1. MoO3 (P6_3/mcm), spin polarization neglected: r2SCAN+U calculated Eg 1.43 eV [experiment: MoO3 (Pnma): optical gap = 3.05 eV (approximate)]
2. U2Tc3Si5 (P4/mnc): r²SCAN density of states at the Fermi level with spin-orbit coupling 0.71 per eV per atom